Simulation summary

- triclinic C₁₆H₁₃NO₃S (No. 2): r²SCAN+rVV10 DOS effective mass md* of the conduction band 11 mₑ, effective density of states in the conduction band at 300 K 9.5e+20 cm⁻³, energy of the next conduction band above the lowest one 0.00 eV, effective mass of holes 4.4 mₑ, DOS effective mass m*_DOS (holes) 3.8 mₑ, effective DOS Nv (T = 300 K) 1.9e+20 cm⁻³
- tetragonal Ba₃GeO₅ (No. 140): DFT (r2SCAN) DOS effective mass md* of the conduction band 0.46 mₑ, effective density of states in the conduction band at 300 K 7.8e+18 cm⁻³, energy of the next conduction band above the lowest one 0.54 eV, effective mass of holes 1.4 mₑ, DOS effective mass m*_DOS (holes) 7.2 mₑ, effective DOS Nv (T = 300 K) 4.9e+20 cm⁻³
- orthorhombic MgZnO₂ (No. 33): DFT (r2SCAN) DOS effective mass md* of the conduction band 0.31 mₑ, effective density of states in the conduction band at 300 K 4.4e+18 cm⁻³, energy of the next conduction band above the lowest one 3.88 eV, effective mass of holes 3.9 mₑ, DOS effective mass m*_DOS (holes) 5.1 mₑ, effective DOS Nv (T = 300 K) 2.9e+20 cm⁻³
- trigonal KTlMoCl₆ (No. 163): r²SCAN+U+rVV10 DOS effective mass md* of the conduction band 5.2 mₑ, effective density of states in the conduction band at 300 K 3e+20 cm⁻³, ΔE to next CB (same spin) 1.16 eV, effective mass of holes 3.1 mₑ, DOS effective mass m*_DOS (holes) 3.9 mₑ, effective DOS Nv (T = 300 K) 1.9e+20 cm⁻³
- monoclinic Na₂InAsTe₄ (No. 10): r²SCAN+rVV10 DOS effective mass md* of the conduction band 0.29 mₑ, effective density of states in the conduction band at 300 K 3.9e+18 cm⁻³, energy of the next conduction band above the lowest one 1.73 eV, effective mass of holes 0.51 mₑ, DOS effective mass m*_DOS (holes) 2.4 mₑ, effective DOS Nv (T = 300 K) 9.5e+19 cm⁻³
- tetragonal RbScPb (No. 129): DFT (r2SCAN) DOS effective mass md* of the conduction band 4.5 mₑ, effective density of states in the conduction band at 300 K 2.4e+20 cm⁻³, energy of the next conduction band above the lowest one 0.42 eV, effective mass of holes 2.3 mₑ, DOS effective mass m*_DOS (holes) 5.7 mₑ, effective DOS Nv (T = 300 K) 3.4e+20 cm⁻³
- rhombohedral KTlGa₂Cl₈ (No. 148): r²SCAN+rVV10 DOS effective mass md* of the conduction band 1.2 mₑ, effective density of states in the conduction band at 300 K 3.2e+19 cm⁻³, energy of the next conduction band above the lowest one 0.35 eV, effective mass of holes 12 mₑ, DOS effective mass m*_DOS (holes) 19 mₑ, effective DOS Nv (T = 300 K) 2.1e+21 cm⁻³
- triclinic PtS₆Br₂ (No. 2): r²SCAN+rVV10 DOS effective mass md* of the conduction band 4.3 mₑ, effective density of states in the conduction band at 300 K 2.3e+20 cm⁻³, energy of the next conduction band above the lowest one 0.36 eV, effective mass of holes 1.2 mₑ, DOS effective mass m*_DOS (holes) 1.3 mₑ, effective DOS Nv (T = 300 K) 3.5e+19 cm⁻³
- monoclinic Tl₃Bi₂SbSe₆ (No. 12): r²SCAN+rVV10 DOS effective mass md* of the conduction band 0.11 mₑ, effective density of states in the conduction band at 300 K 9.7e+17 cm⁻³, energy of the next conduction band above the lowest one 1.11 eV, effective mass of holes 0.15 mₑ, DOS effective mass m*_DOS (holes) 0.13 mₑ, effective DOS Nv (T = 300 K) 1.2e+18 cm⁻³
- orthorhombic Gd₂TiO₅: DFT (r2SCAN) DOS effective mass md* of the conduction band 4.1 mₑ, effective density of states in the conduction band at 300 K 2.1e+20 cm⁻³, ΔE to next CB (same spin) 0.00 eV, opposite-spin CB edge relative to the overall CB minimum 0.00 eV, effective mass of holes 4.7 mₑ, DOS effective mass m*_DOS (holes) 2.6 mₑ
- monoclinic LaMoO₄F (No. 12): DFT (r2SCAN) DOS effective mass md* of the conduction band 1.6 mₑ, effective density of states in the conduction band at 300 K 5.1e+19 cm⁻³, energy of the next conduction band above the lowest one 0.25 eV, effective mass of holes 22 mₑ, DOS effective mass m*_DOS (holes) 15 mₑ, effective DOS Nv (T = 300 K) 1.5e+21 cm⁻³
- Cs2Rh2NpS6 (C2/m): r²SCAN+rVV10 DOS effective mass md* of the conduction band 4.6 mₑ, effective density of states in the conduction band at 300 K 2.4e+20 cm⁻³, ΔE to next CB (same spin) 0.00 eV, effective mass of holes 5.4 mₑ, DOS effective mass m*_DOS (holes) 4.7 mₑ, effective DOS Nv (T = 300 K) 2.6e+20 cm⁻³
- Li10B14O25Br2 (F23): DFT (r2SCAN) DOS effective mass md* of the conduction band 1.7 mₑ, effective density of states in the conduction band at 300 K 5.3e+19 cm⁻³, energy of the next conduction band above the lowest one 0.94 eV, effective mass of holes 30 mₑ, DOS effective mass m*_DOS (holes) 21 mₑ, effective DOS Nv (T = 300 K) 2.3e+21 cm⁻³
- monoclinic Rb₂Ca₂UO₆ (No. 12): DFT (r2SCAN) DOS effective mass md* of the conduction band 47 mₑ, effective density of states in the conduction band at 300 K 8e+21 cm⁻³, energy of the next conduction band above the lowest one 0.72 eV, effective mass of holes 4.9 mₑ, DOS effective mass m*_DOS (holes) 7.1 mₑ, effective DOS Nv (T = 300 K) 4.8e+20 cm⁻³
- cubic Ba₂YNbO₆ (No. 225): DFT (r2SCAN) DOS effective mass md* of the conduction band 5.3 mₑ, effective density of states in the conduction band at 300 K 3.1e+20 cm⁻³, energy of the next conduction band above the lowest one 0.00 eV, effective mass of holes 2.2 mₑ, DOS effective mass m*_DOS (holes) 7.2 mₑ, effective DOS Nv (T = 300 K) 4.8e+20 cm⁻³
- K2CuNbSe4 (Fddd): r²SCAN+rVV10 DOS effective mass md* of the conduction band 3.0 mₑ, effective density of states in the conduction band at 300 K 1.3e+20 cm⁻³, energy of the next conduction band above the lowest one 0.00 eV, effective mass of holes 1.9 mₑ, DOS effective mass m*_DOS (holes) 5.3 mₑ, effective DOS Nv (T = 300 K) 3.1e+20 cm⁻³
- monoclinic Na₂PbHgF₈ (No. 10): DFT (r2SCAN) DOS effective mass md* of the conduction band 0.87 mₑ, effective density of states in the conduction band at 300 K 2e+19 cm⁻³, energy of the next conduction band above the lowest one 1.79 eV, effective mass of holes 4.0 mₑ, DOS effective mass m*_DOS (holes) 8.7 mₑ, effective DOS Nv (T = 300 K) 6.4e+20 cm⁻³
- tetragonal In₂Se₅ (No. 87): r²SCAN+rVV10 DOS effective mass md* of the conduction band 0.55 mₑ, effective density of states in the conduction band at 300 K 1e+19 cm⁻³, energy of the next conduction band above the lowest one 0.96 eV, effective mass of holes 0.68 mₑ, DOS effective mass m*_DOS (holes) 2.7 mₑ, effective DOS Nv (T = 300 K) 1.1e+20 cm⁻³
- cubic Ba₂NpTiO₆ (No. 225): DFT (r2SCAN) DOS effective mass md* of the conduction band 6.0 mₑ, effective density of states in the conduction band at 300 K 3.7e+20 cm⁻³, ΔE to next CB (same spin) 0.00 eV, effective mass of holes 5.6 mₑ, DOS effective mass m*_DOS (holes) 8.2 mₑ, effective DOS Nv (T = 300 K) 5.9e+20 cm⁻³
- SrTe3O8 (P42/m): DFT (r2SCAN) DOS effective mass md* of the conduction band 1.4 mₑ, effective density of states in the conduction band at 300 K 4.2e+19 cm⁻³, energy of the next conduction band above the lowest one 0.06 eV, effective mass of holes 1.1 mₑ, DOS effective mass m*_DOS (holes) 3.1 mₑ, effective DOS Nv (T = 300 K) 1.4e+20 cm⁻³
- triclinic CuSeO₄ (No. 2): DFT (r2SCAN) DOS effective mass md* of the conduction band 18 mₑ, effective density of states in the conduction band at 300 K 1.9e+21 cm⁻³, ΔE to next CB (same spin) 0.00 eV, effective mass of holes 5.7 mₑ, DOS effective mass m*_DOS (holes) 4.6 mₑ, effective DOS Nv (T = 300 K) 2.4e+20 cm⁻³
- rhombohedral TlCd₃(CO₃)₄ (No. 155): DFT (r2SCAN) DOS effective mass md* of the conduction band 7.8 mₑ, effective density of states in the conduction band at 300 K 5.4e+20 cm⁻³, ΔE to next CB (same spin) 3.17 eV, effective mass of holes 3.9 mₑ, DOS effective mass m*_DOS (holes) 9.7 mₑ, effective DOS Nv (T = 300 K) 7.6e+20 cm⁻³
- trigonal TlYMgBr₆ (No. 163): r²SCAN+rVV10 DOS effective mass md* of the conduction band 1.4 mₑ, effective density of states in the conduction band at 300 K 4.3e+19 cm⁻³, energy of the next conduction band above the lowest one 0.00 eV, effective mass of holes 0.90 mₑ, DOS effective mass m*_DOS (holes) 0.87 mₑ, effective DOS Nv (T = 300 K) 2e+19 cm⁻³
- orthorhombic RbSmMo₂O₈ (No. 60): DFT (r2SCAN) DOS effective mass md* of the conduction band 3.8 mₑ, effective density of states in the conduction band at 300 K 1.8e+20 cm⁻³, energy of the next conduction band above the lowest one 0.00 eV, effective mass of holes 4.3 mₑ, DOS effective mass m*_DOS (holes) 6.7 mₑ, effective DOS Nv (T = 300 K) 4.4e+20 cm⁻³
- triclinic Rb₃CoF₆ (No. 2): r²SCAN+U DOS effective mass md* of the conduction band 24 mₑ, effective density of states in the conduction band at 300 K 2.9e+21 cm⁻³, ΔE to next CB (same spin) 0.16 eV, DOS effective mass m*_DOS (holes) 24 mₑ, effective DOS Nv (T = 300 K) 2.9e+21 cm⁻³, energy offset ΔE to the next same-spin valence band 0.03 eV
- rhombohedral CeCdPN (No. 166): DFT (r2SCAN) DOS effective mass md* of the conduction band 3.4 mₑ, effective density of states in the conduction band at 300 K 1.6e+20 cm⁻³, energy of the next conduction band above the lowest one 0.17 eV, effective mass of holes 1.1 mₑ, DOS effective mass m*_DOS (holes) 2.2 mₑ, effective DOS Nv (T = 300 K) 8.2e+19 cm⁻³
- triclinic KGaTe₃ (No. 1): r²SCAN+rVV10 DOS effective mass md* of the conduction band 3.2 mₑ, effective density of states in the conduction band at 300 K 1.4e+20 cm⁻³, energy of the next conduction band above the lowest one 0.39 eV, effective mass of holes 2.1 mₑ, DOS effective mass m*_DOS (holes) 3.8 mₑ, effective DOS Nv (T = 300 K) 1.8e+20 cm⁻³
- orthorhombic U(PO₄)(OH) (No. 64): r²SCAN+U DOS effective mass md* of the conduction band 14 mₑ, effective density of states in the conduction band at 300 K 1.4e+21 cm⁻³, ΔE to next CB (same spin) 0.00 eV, effective mass of holes 49 mₑ, DOS effective mass m*_DOS (holes) 22 mₑ, effective DOS Nv (T = 300 K) 2.7e+21 cm⁻³
- CH4N4O2 (Fdd2): r²SCAN+rVV10 DOS effective mass md* of the conduction band 7.8 mₑ, effective density of states in the conduction band at 300 K 5.4e+20 cm⁻³, energy of the next conduction band above the lowest one 0.00 eV, effective mass of holes 4.8 mₑ, DOS effective mass m*_DOS (holes) 5.3 mₑ, effective DOS Nv (T = 300 K) 3e+20 cm⁻³
- monoclinic Ba₂DyPaS₆ (No. 14): r²SCAN+rVV10 DOS effective mass md* of the conduction band 21 mₑ, effective density of states in the conduction band at 300 K 2.4e+21 cm⁻³, energy of the next conduction band above the lowest one 0.00 eV, effective mass of holes 3.8 mₑ, DOS effective mass m*_DOS (holes) 9.7 mₑ, effective DOS Nv (T = 300 K) 7.5e+20 cm⁻³
- tetragonal K₂OsO₂Br₄ (No. 139): r²SCAN+rVV10 DOS effective mass md* of the conduction band 2.2 mₑ, effective density of states in the conduction band at 300 K 8.1e+19 cm⁻³, energy of the next conduction band above the lowest one 0.13 eV, effective mass of holes 2.1 mₑ, DOS effective mass m*_DOS (holes) 5.7 mₑ, effective DOS Nv (T = 300 K) 3.4e+20 cm⁻³
- cubic K₂NaFeCl₆ (No. 225): r²SCAN+U+rVV10 DOS effective mass md* of the conduction band 8.3 mₑ, effective density of states in the conduction band at 300 K 6e+20 cm⁻³, ΔE to next CB (same spin) 0.00 eV, effective mass of holes 2.1 mₑ, DOS effective mass m*_DOS (holes) 3.9 mₑ, effective DOS Nv (T = 300 K) 1.9e+20 cm⁻³